Computed values

r2SCAN run on (001)-oriented Sr3Zn3Al surface (C2/m, monoclinic), SrZn-terminated, with SrZn, SrZn and Sr beneath finished: WF = 2.7 eV
r2SCAN run on LaCoC2 (Cc), (010) surface, ending in C over LaCoC finished: WF = 2.8 eV
r2SCAN+rVV10 run on (01-15)-oriented Sm2Ga2Te surface (R-3m, rhombohedral) finished: WF = 3.7 eV
r2SCAN+rVV10 run on (331)-oriented PaScTc2 surface (Fm-3m, cubic) finished: WF = 3.5 eV
r2SCAN run on (10-10)-oriented Nb3Mo4 surface (R-3m, rhombohedral) finished: WF = 3.9 eV
r2SCAN run on ScB3 (P6/mmm), (30-32) surface finished: WF = 2.6 eV
PBEsol run on LaIrAl, slab model of the (010) surface, approximately 8 Å thick, indexed in the ordered unit cell, with In on the outermost Al sites finished: WF = 3.5 eV
r2SCAN run on (001)-oriented Zr3Al2 surface (P4_2/mnm, tetragonal), terminated by 2 Zr, with Al beneath finished: WF = 3.2 eV
r2SCAN run on (100)-oriented Zr2CO surface (C2/c, monoclinic) finished: WF = 3.4 eV
r2SCAN run on (110)-oriented SrRh2 surface (Fd-3m, cubic), SrRh-terminated, with Rh beneath finished: WF = 2.9 eV
SOGGA run on (11-20)-oriented MgYRh4Sb2 surface (R-3m, rhombohedral), 11.1 Å thick film finished: WF = 4.0 eV
r2SCAN run on (211)-oriented Ti3Ge2 surface (P4/mbm, tetragonal) finished: WF = 4.1 eV
PBEsol run on Ba5Ca, (10-10) film, about 13 Å thick ({11-20} on the underlying hexagonal axes), with Sr for the outermost Ba finished: WF = 2.6 eV
HISS run on (101)-oriented Nb2MoGa2 surface (P4/mbm, tetragonal), 9.3 Å thick film finished: WF = 4.0 eV
r2SCAN run on (001)-oriented Y5AlS4 surface (I4/m, tetragonal) finished: WF = 2.9 eV
r2SCAN run on (101)-oriented Sr2CaMg surface (P4mm, tetragonal), terminated by half a layer of Ca, with Sr beneath finished: WF = 2.7 eV
r2SCAN run on (001)-oriented EuPtAs surface (I4_1md, tetragonal), As-terminated, with Eu beneath finished: WF = 4.9 eV
r2SCAN run on (10-12)-oriented ErCuGe surface (P6_3mc, hexagonal), Cu-terminated, with Ge and 2 Er beneath finished: WF = 3.6 eV
r2SCAN run on (11-20)-oriented ScPd2Zn3 surface (P6/mmm, hexagonal), ScPd2Zn-terminated, with 2 Zn beneath finished: WF = 3.8 eV
r2SCAN+rVV10 run on (10-12)-oriented LuScTe2 surface (P-3m1, trigonal) finished: WF = 3.0 eV
r2SCAN run on In2PSb (P-3m1), (10-10) surface, 6.9 Å film finished: WF = 4.1 eV
r2SCAN run on (001)-oriented Nd10Au3As8O10 surface (I4/m, tetragonal), terminated by 4 Nd, with 10 O beneath finished: WF = 3.1 eV
r2SCAN run on (100)-oriented YNiPb surface (Pnma, orthorhombic), Y-terminated, with NiPb beneath finished: WF = 2.7 eV
r2SCAN+D3(BJ) run on (010)-oriented BaIr2Sn2 surface (Fddd, orthorhombic), 8.6 Å thick film finished: WF = 3.7 eV